Calculated properties

We ran HSEsol on Li3InBr6 in C2/m and found that its cell volume (20 atoms) is 500.6 Å³.

We ran GGA-PBEsol on Cu2AgB in R3m and found that its volume of the unit cell (hexagonal axes, 12 atoms) is 140.2 Å³.

When KPtF6 in R-3m is calculated with GGA-PBEsol, the conventional cell volume (hexagonal axes, 24 atoms) is 362.6 Å³.

When Nb2O3 in C2/c is calculated with r2SCAN meta-GGA, the volume of the conventional unit cell (20 atoms) is 226.0 Å³.